First-principles data

compound	space group	theory	result
Li3NbS4	P-43m	r2SCAN	cell volume (Z = 1) 223.3 Å³; volume per atom 27.91 Å³
LiZr5P6	C2/m	r2SCAN	unit cell volume (Z = 2) 443.0 Å³; volume per atom 18.46 Å³
Ba2CaFeO6	Fm-3m	PBEsol	unit cell volume (Z = 4) 543.8 Å³; volume per atom 13.60 Å³
TiTaMnIr	F-43m	rMS-RPBEl	unit-cell volume 233.6 Å³; number of atoms in the cell 16; volume per atom 14.60 Å³
VPb2I6	C2/m	LDA	volume of the conventional unit cell (Z = 2) 662.1 Å³
Cu3Au-type TiPt3	-	PBEsol	unit cell volume (4 atoms) 59.24 Å³
In2Ga2AsSb3	R3m	revPBE	unit cell volume (hexagonal axes) 784.2 Å³; number of formula units Z 3
Li2TeF6	P-31m	r2SCAN	volume of the conventional unit cell 102.6 Å³; number of atoms in the cell 9; volume per atom 11.40 Å³
NbMoN2	P-3m1	PET-OMAD-S (machine-learned potential)	unit cell volume 40.79 Å³; number of atoms in the cell 4
In3CrO6	Ia-3	r2SCAN	volume of the unit cell (Z = 8) 981.6 Å³
Zr2CO	R-3m	SevenNet-0 (machine-learned potential)	cell volume V (hexagonal axes, 12 atoms) 153.0 Å³
HfTi3Zn4	I4/mmm	HSE06	unit cell volume (16 atoms) 258.8 Å³; volume per atom 16.17 Å³